Q: What does PBEsol+DMFT give for Sr$_{2}$Ti$_{2}$As$_{2}$OF$_{2}$ [I4/mmm, #139]?
A: The coefficient of the T-linear term in the electronic heat capacity is 11.421 mJ/(mol K²).

Task: estimate the PBEsol+DMFT result for a film with its surfaces parallel to the (110) planes of MgTiCuIn (≈11-Å-thick layer).
Answer: coefficient of the T-linear term in the electronic heat capacity 15.780 mJ/(mol K²)

Q: What does PBEsol+DMFT give for HfPd$_{2}$In [P4/mmm, #123]?
A: The coefficient of the T-linear term in the electronic heat capacity is 5.748 mJ/(mol K²).

Q: What does PBEsol+DMFT give for MnB$_{4}$ [Immm, #71] (-1.2% biaxial strain parallel to (100))?
A: The coefficient of the T-linear term in the electronic heat capacity is 11.885 mJ/(mol K²).

Q: What does PBEsol+DMFT give for Ti$_{2}$SnSe$_{6}$ [P$\bar{3}$1m, #162] (at 0.5 GPa)?
A: The coefficient of the T-linear term in the electronic heat capacity is 4.896 mJ/(mol K²).

Task: estimate the PBEsol+DMFT result for a (0001) film of MgFe6Ge4 (about 13 Å thick (on the ordered crystal's own axes)).
Answer: coefficient of the T-linear term in the electronic heat capacity 221.2 mJ/(mol K²)

Q: What does PBEsol+DMFT give for CaRuNiGa$_{2}$ [I$\bar{4}$m2, #119]?
A: The coefficient of the T-linear term in the electronic heat capacity is 3.130 mJ/(mol K²).

Task: estimate the PBEsol+DMFT result for the (111) facet of RhNi$_{3}$ [Pm$\bar{3}$m, #221] (film thickness 6.2 Å).
Answer: coefficient of the T-linear term in the electronic heat capacity 55.24 mJ/(mol K²)

Task: estimate the PBEsol+DMFT result for rocksalt TiC (uniaxially strained by +0.5% along [110]).
Answer: coefficient of the T-linear term in the electronic heat capacity 0.686 mJ/(mol K²)
In experiments on unstrained TiC (B1 (NaCl type), Fm-3m), the Sommerfeld coefficient is 0.51 mJ/(mol K²).

Task: estimate the PBEsol+DMFT result for the (100) facet of FeCoSn$_{4}$ [I422, #97] (film thickness 6.3 Å).
Answer: coefficient of the T-linear term in the electronic heat capacity 32.610 mJ/(mol K²)

Task: estimate the PBEsol+DMFT result for ZrNi$_{7}$ [P$\bar{6}$m2, #187].
Answer: coefficient of the T-linear term in the electronic heat capacity 61.624 mJ/(mol K²)

Task: estimate the PBEsol+DMFT result for Lu$_{2}$IrCo [P4/mmm, #123] (in the Sc$_{2}$IrCo lattice).
Answer: coefficient of the T-linear term in the electronic heat capacity 6.892 mJ/(mol K²)

Task: estimate the PBEsol+DMFT result for Mn$_{3}$Co$_{3}$Ni [I4mm, #107] (remark: not the ground state).
Answer: coefficient of the T-linear term in the electronic heat capacity 45.997 mJ/(mol K²)

Q: What does PBEsol+DMFT give for Hf$_{2}$ZrTiN$_{2}$ [Amm2, #38]?
A: The coefficient of the T-linear term in the electronic heat capacity is 7.620 mJ/(mol K²).

Q: What does PBEsol+DMFT give for PtNi$_{2}$Al$_{3}$ [P4/mmm, #123]?
A: The coefficient of the T-linear term in the electronic heat capacity is 5.640 mJ/(mol K²).

Q: What does PBEsol+DMFT give for Rh$_{3}$Ni$_{4}$ [C2/m, #12]?
A: The coefficient of the T-linear term in the electronic heat capacity is 44.366 mJ/(mol K²).